Simulation summary

Formula & Space group & Case & Method & Remark & Result & measured \\
\hline
LaPd$_3$Pt$_2$ & P6/mmm, hexagonal & - & DFT (r2SCAN) & - & electrons per atom (filled shells, Pt 5d) 9.0; band centre from the Fermi level (filled shells, Pt 5d) -2.85 eV & - \\
HoTl(110) on a LiCl(100) substrate & - & - & r²SCAN+rVV10 & this method failed a lab check: work of separation & work of separation 0.613 J/m² & - \\
GeSnTe2 & P4/mmm & +3% shear strain between [001] and [110] & DFT (LDA) & - & calculated band gap 0.00 eV & - \\
ScNi$_8$Au$_3$ & R3m, rhombohedral & - & hybrid DFT (HSE06) & - & calculated band gap 0.00 eV & - \\
P4/mmm FePt(001) on Fm-3m PbS(100) & - & - & r²SCAN+rVV10 & this method failed a lab check: work of separation & work of separation 2.07 J/m² & - \\
Ti3Co5 & Cmmm & - & Meep, on r²SCAN & - & contrast of the mask's dense lines 92.4 %; mask's difference in best focus between two pitches 14.8 nm & - \\
Y$_6$GaBi$_2$ & P$\bar{6}$2m, hexagonal & - & r²SCAN+rVV10 & - & magnetisation 0.27 T; spin polarisation at Fermi level -65 % & - \\
InSiS$_3$ & P$\bar{3}$1m, trigonal & T = 600 K & r²SCAN+rVV10 & - & lattice thermal conductivity within one 100 nm grain (a) 2.3 W/(m K); lattice thermal conductivity within one 100 nm grain (b) 2.3 W/(m K); lattice thermal conductivity within one 100 nm grain (c) 0.66 W/(m K) & - \\
LuAlCO & P63mc & - & DFT (r2SCAN) & - & distance to the next valence band 0.00 eV & - \\
RbNaMgP2O7 & Cmc21 & holes & HSE06+SOC & - & Seebeck coefficient at 600 K (doping 1e+18 per cm³) 777 μV/K; Seebeck coefficient at 600 K (doping 1e+19 per cm³) 578 μV/K; Seebeck coefficient at 600 K (doping 1e+20 per cm³) 379 μV/K; Seebeck coefficient at 600 K (doping 1e+21 per cm³) 175 μV/K & - \\
Pr$_{23}$Os$_7$Tl$_4$ & P6$_3$mc, hexagonal & - & DFT (r2SCAN) & - & density 8.91 g/cm³; energy above competing phases 28 meV/atom; states at Fermi level 0.93 per eV per atom & - \\
NaAlSi$_3$As$_2$ & R3m, rhombohedral & - & DFT (r2SCAN) & - & density 2.95 g/cm³; energy above competing phases 62 meV/atom; cohesive energy 3.78 eV/atom & - \\
ZrS & P4/nmm, tetragonal & wavelength: 930, thickness: 10 & DFT (r2SCAN) & - & redness a* -2; yellowness b* 6; chroma C* 7; share of sunlight that a flat surface absorbs 39 %; transmittance of daylight through a film 10 nm thick 39 %; width of the hyperbolic range of photon energy 0.00 eV & - \\
Ti$_5$C$_4$O & R$\bar{3}$m, rhombohedral & - & DFT (r2SCAN) & - & states at the Fermi level per eV per atom of its element (Ti 3d) 0.62; states at the Fermi level per eV per atom of its element (C 2p) 0.23; states at the Fermi level per eV per atom of its element (O 2p) 0.12 & - \\
Sr$_2$LaFe$_2$RuO$_9$ & P$\bar{3}$m1, trigonal & - & vdW-DF-C09 & - & magnetic moment 0.62 μB per atom & - \\
Al2SiO5 & Pbcm & temperature: 300 & Boltzmann equation in PET-MAD, on a structure that the potential relaxed and DFT didn't & - & mean lattice thermal conductivity at 300 K by the Boltzmann equation in a learned potential 22.78 W/(m K); lattice thermal conductivity in its best direction at 300 K by the Boltzmann equation in a learned potential 32.06 W/(m K); lattice thermal conductivity in its worst direction at 300 K by the Boltzmann equation in a learned potential 17.18 W/(m K); ratio of the best direction's lattice thermal conductivity to the worst's at 300 K by the Boltzmann equation in a learned potential 1.87; mean lattice thermal conductivity with one isotope of each element at 300 K by the Boltzmann equation in a learned potential 22.84 W/(m K); mean width of the phonons, as a share of their frequency, at 300 K by the Boltzmann equation in a learned potential 0.85 % & Al2SiO5 (sillimanite, Pnma): thermal conductivity 9.09 W/(m K) (polycrystal, 298 K) \\
Ba$_4$Ir$_2$Pt$_2$C$_3$N & Fmmm, orthorhombic & - & SG4 & - & density of states within about 0.4 eV of the Fermi level 0.407 states/eV per atom & - \\
trigonal EuCa3N2I2 & P3m1 & - & r²SCAN shifted to the HSE06 gap & - & refractive index at long wavelengths 2.34; electronic permittivity 5.49; refractive index at 589 nm 2.41; birefringence at long wavelengths 0.091; birefringence at 589 nm 0.064; onset of direct absorption at 1 per μm 1.74 eV & - \\
La$_4$MgCo & F$\bar{4}$3m, cubic & - & DFT (r2SCAN) & - & nearest neighbours (La–Co) 2.89 Å; nearest neighbours (Mg–Mg) 3.11 Å; nearest neighbours (La–Mg) 3.47 Å & - \\
GaAlO3 & Pna21 & at 300 K & DFT (r2SCAN) & - & frequency below which heat is carried (50%) 75 cm-1; frequency below which heat is carried (90%) 236 cm-1 & - \\
CaAl2Si2-type BaMg$_2$As$_2$ & - & $\mathrm{V_{Mg}}$ center, at the chemical potential limit most favorable to the defect & r²SCAN+rVV10 with HSE06 band edges & - & formation energy with Fermi level at valence band top (charge -1) 2.66 eV; formation energy with Fermi level at valence band top (charge -2) 3.35 eV & - \\
WMoTeSeS2 & P3m1 & at 600 K & r²SCAN+rVV10 & - & median speed (heat carriers along the worst direction) 1.3 km/s; median lifetime (heat carriers along the worst direction) 67 ps & - \\
RuCoNiAl$_3$ & P4mm, tetragonal & (001) biaxial strain, ε$_∥$ = +2%, ε$_⊥$ = 0 & DFT (r2SCAN) & - & energy relative to the unstrained cell 12.95 meV/atom; mean in-plane stress, positive in tension 8.085 GPa & - \\
Ta$_{14}$NbRu & Cmmm, orthorhombic & - & DFT (r2SCAN) & - & elastic constant (C11) 297 GPa; elastic constant (C12) 161 GPa; elastic constant (C13) 162 GPa; elastic constant (C22) 297 GPa; elastic constant (C23) 168 GPa; elastic constant (C33) 299 GPa & - \\
Ba$_2$ZrTaO$_6$ & Fm$\bar{3}$m, cubic & - & DFT (r2SCAN) & - & lattice constant a 8.297 Å; density 7.474 g/cm³; mean distance to the nearest neighbour 2.216 Å; mean distance from Ba to its 12 nearest neighbours 2.934 Å & - \\
InGaAl2N4 & I-42m & - & hybrid DFT (HSE06) & - & calculated least direct gap 3.13 eV; calculated band gap with spin-orbit coupling 3.12 eV & - \\
Cd$_3$BeTe$_4$ & I$\bar{4}$2m, tetragonal & $\mathrm{V_{Te}}$ center, at the chemical potential limit most favorable to the defect & r²SCAN+rVV10 with HSE06 band edges & - & formation energy with Fermi level at valence band top (charge +2) 0.46 eV; formation energy with Fermi level at valence band top (charge +1) 1.52 eV; formation energy with Fermi level at valence band top (charge 0) 1.64 eV; formation energy with Fermi level at valence band top (charge -1) 3.49 eV; formation energy with Fermi level at valence band top (charge -2) 5.12 eV; formation energy with Fermi level at valence band top (charge -3) 7.84 eV & - \\
alpha-FeP4 & P21/c & Si on P's site, site 4e at 0.49 0.22 0.97 & r²SCAN with HSE06 band edges & - & emission width at 300 K (electron capture at charge 0) 0.37 eV & - \\
CO$_2$ & P4$_2$/mnm, tetragonal & at 1 gigapascals & DFT (LDA) & - & electron effective mass 1.08 electron masses & - \\
Sr4SbTe2Br & I4/mmm & - & r²SCAN+rVV10 & - & mean Bader basin volume (Sr) 21.0 Å³; mean Bader basin volume (Sb) 57.4 Å³; mean Bader basin volume (Te) 53.6 Å³; mean Bader basin volume (Br) 42.3 Å³ & - \\
Mg$_3$Al$_2$Si$_3$O$_{12}$ & Ia$\bar{3}$d, cubic & $\mathrm{Mn_{Mg}}$ center, at the chemical potential limit most favorable to the defect & r²SCAN with HSE06 band edges & Its formation energy is below zero at every Fermi level, so either the crystal takes up this defect in bulk, or a competing phase that would limit it isn't listed & formation energy with Fermi level at valence band top (charge +2) -3.13 eV; formation energy with Fermi level at valence band top (charge +1) -2.33 eV; formation energy with Fermi level at valence band top (charge 0) -0.20 eV; formation energy with Fermi level at valence band top (charge -1) 7.08 eV & - \\
monoclinic USr2Na3Te6 & C2/m & - & hybrid DFT (HSE06) & - & calculated least direct gap 1.44 eV & - \\